DFT results

Zr₂GeSiO₈ in P3 | CHGNet 0.3.0+D3(BJ) (machine-learned potential) | conventional cell volume 289.3 Å³ | number of formula units Z 1
trigonal NbLiO₃ | PET-OMat-S (machine-learned potential) | conventional cell volume (hexagonal axes) 331.7 Å³ | number of formula units Z 6
Sr₃BaO₃ in Imm2 | PBEsol | conventional cell volume (Z = 4) 755.6 Å³
TiNi₃O₅ in R3̄m | r2SCAN+U | conventional cell volume (hexagonal axes, Z = 24) 2190 Å³
V₃Zn₂O₈ in P4₃32 | r2SCAN+U+rVV10 | conventional cell volume (52 atoms) 568.4 Å³ | volume per atom 10.93 Å³
ZnCrP in Pnma | r²SCAN | conventional cell volume 181.4 Å³ | number of atoms in the cell 12 | volume per atom 15.12 Å³
Pt₃NiRh₆Ir₄ in P1 | HISS | conventional cell volume 191.4 Å³ | number of atoms in the cell 14
Pb3SnSe4 in C2/m | PBEsol | conventional cell volume (Z = 2) 446.2 Å³
AlAgGe in F4̄3m | LDA | conventional cell volume (12 atoms) 221.6 Å³
TiRhNa₂O₆ in R3 | r²SCAN | conventional cell volume (hexagonal axes) 361.2 Å³ | number of formula units Z 3
WTa2Mo6 in P-31m | HSE12s+SOC | conventional cell volume 143.1 Å³ | number of formula units Z 1 | volume per atom 15.90 Å³
InCuTe₂ in I4̄2d | PET-MAD-S 1.6 (machine-learned potential) | conventional cell volume 484.4 Å³ | number of atoms in the cell 16